First-principles data

W4MoO12 [P1] by r2SCAN+U => density 7.99 g/cm³, energy above competing phases 127 meV/atom
BiSbS3 [Pnma] by r2SCAN+rVV10 => density 5.71 g/cm³, energy above competing phases 1 meV/atom, cohesive energy 3.28 eV/atom
amorphous Si0.88Al0.12O1.743N0.131 by a learned potential => density 2.313 g/cm³, number density 69.405 atoms/nm³, mean coordination of the cations 4.001
RuB4 [Pnnm] by r2SCAN+rVV10 => density 5.86 g/cm³, energy above competing phases 174 meV/atom, cohesive energy 6.39 eV/atom, states at Fermi level 0.20 per eV per atom